monoclinic sodium silicide [C2/c], Ga at the Si position (GaSi), 8f (0.06, 0.2, 0.69) by HSE06 -> donor level (1+/0) above Ev 0.35 eV, donor level (1+/0) below Ec 1.33 eV, acceptor level (0/1-) above Ev 0.69 eV, acceptor level (0/1-) below Ec 0.99 eV
TaNi6Ga [P-6m2] by r2SCAN -> CIE L* 81, CIELAB a* 2, CIE b* 1, metric chroma C*ab 2
orthorhombic Ag5PTe2S4 [Amm2] by HSE06+SOC -> Seebeck coefficient at zero doping and 300 K with 1/τ(E) ∝ DOS(E) -127 uV/K, Seebeck coefficient at zero doping and 600 K with 1/τ(E) ∝ DOS(E) -98 uV/K, Seebeck coefficient at zero doping and 900 K with 1/τ(E) ∝ DOS(E) -102 uV/K
tetragonal Pt4Ni3Ga (1 0 0) surface [I4/mmm], 7.7-Å-thick slab by HSE06 (remark: doubtful: the cells may be in different spin or electronic states, so their differences needn't come from the stated change) -> magnetic moment per atom 0.53 μB per atom
orthorhombic LaNiAuAl5 [Imm2] by r2SCAN -> CIE L* 82, CIELAB a* -2, CIE b* 1, metric chroma C*ab 2
orthorhombic La2CuZn [Pmm2] by PET-OMat-S (machine-learned potential) -> polycrystalline shear modulus in the Voigt-Reuss-Hill approximation 14.61 GPa, polycrystalline Young's modulus (Hill) 38.30 GPa, VRH Poisson's ratio 0.311, longitudinal sound speed in the polycrystalline material 2.819 km s⁻¹, vt (polycrystal) 1.476 km s⁻¹, θD^el 167.7 K
cubic MnZnGa4O8 [F-43m], (111) biaxial strain, ε∥ = +2%, ε⊥ = 0 by HSE06 -> largest single-site spin moment (m_max) 4.544 Bohr magnetons
rhombohedral SrCuBi [R3m], Ni at the Cu position (NiCu) (7-fold site), 1 in every 8 substituted by mBEEF -> mean density of states in a window of roughly ±0.4 eV centred on EF 0.214 states/eV per atom
tetragonal Th2FeIr5B2 [P4/mbm] by r2SCAN -> mass density 16.06 g/cc, energy relative to competing phases 204 meV atom⁻¹, E_coh 7.02 eV per atom, D(EF) 0.38 per eV per atom
C15H13MnNO5 [P-1] by r2SCAN+rVV10 -> compression modulus 23 GPa
Sc6Zr2N [C2/c], (110) surface, ending in Sc over Sc and Zr and, on the other side, ending in Sc over Sc2N by r2SCAN -> mean specific surface energy 1.51 J/m2, mean direction-averaged surface stress (tensile positive) 1.1 N/m
hexagonal Ca3CuIn3Si2 [P-62m] by r2SCAN -> unscreened intraband plasma energy 3.03 eV, minimum unscreened ħω_p over polarizations 2.93 eV, lowest plasmon frequency 12.86 eV, solar absorptance αs (opaque) 43 %, daylight transmittance of a 10 nm film 16 %, width of the photon-energy range with hyperbolic dispersion 0.00 eV